| Formula | Space group | Method | Remark | Result |
|---|---|---|---|---|
| LiAsTe2 | R-3m | r2SCAN+rVV10 | - | cell volume V (hexagonal axes) 303.2 Å³; number of atoms in the cell 12 |
| alpha-quartz SiO2 | - | MACE-MPA-0 (machine-learned potential) | - | cell volume V 120.4 Å³; number of atoms in the cell 9 |
| Cd2MgSe3 | I-4m2 | GGA-PBEsol | - | cell volume V 330.2 Å³; number of atoms in the cell 12 |
| Ru3Nb2Mn3 | Cmmm | r²SCAN | - | cell volume V 238.3 Å³; number of formula units Z 2 |
| SnGa2MgN4 | Pmm2 | TM | doubtful: the cell isn't fully relaxed | cell volume V 96.85 Å³; number of atoms in the cell 8; volume per atom 12.11 Å³ |
| GaPtNb | F-43m | GGA-PBEsol | - | cell volume V 215.6 Å³; number of atoms in the cell 12 |
| Cu5Pd | P-62m | HSE03 | - | cell volume V 75.59 Å³; number of formula units Z 1 |
| NiFe4 | I4/m | GGA-PBEsol | - | cell volume V (Z = 2) 111.1 Å³ |